Compound	Space group	Case	Theory	Result
tin titanium telluride SnTi2Te6	P-31m	-	DFT-LDA	DOS within ~0.2 eV of EF 0.595 states/eV per atom
CoMn2SiO4	Cm	at 600 K	r2SCAN+U	50% thermal conductivity accumulation frequency at 100 nm grain size 62 cm-1; 90% thermal conductivity accumulation frequency at 100 nm grain size 184 cm-1
B5C2N5	P-1	-	r2SCAN meta-GGA	ΔHf -1.09 eV per atom
intermetallic MgAgZn	Immm	-	r2SCAN meta-GGA	colour parameter L* 87; a* 1; b* (CIELAB color) -3; CIELAB chroma C* 3
intermetallic MgCoZn2	I4/mmm	-	r2SCAN meta-GGA	unscreened intraband plasma energy 4.90 eV; minimum principal-axis bare plasma energy ħω_p,min 3.74 eV; lowest plasmon energy ħω_pl 13.89 eV; solar energy absorption of an opaque layer 42 %; T_lum (film thickness 10 nm) 15 %; width of the hyperbolic frequency range 0.00 eV
NiVAsO6	P-31c	-	r2SCAN+U	V quadrupolar coupling constant CQ (absolute value) 3.50 MHz; V NQR frequency ν_NQR (highest line) 0.751 MHz; principal EFG component Vzz at the As site 0.39 ×10²¹ V/m²; EFG asymmetry parameter η at the As site 0.00; As quadrupolar coupling constant CQ (absolute value) 2.97 MHz; As NQR frequency ν_NQR (highest line) 1.48 MHz
intermetallic Mg4TiRh5	P4/mmm	-	r2SCAN meta-GGA	density of states at the Fermi energy 0.40 per eV per atom
Hf2N2Se	P-3m1	-	r2SCAN meta-GGA	shortest Hf–N distance 2.13 Å; shortest Hf–Se distance 2.90 Å